When cinnabar-type HgSe (P3121) is calculated with G₀W₀@r2SCAN (with r2SCAN's spin-orbit coupling added), the calculated energy of the minimum direct gap above E_g in G₀W₀ with SO coupling is 0.05 eV.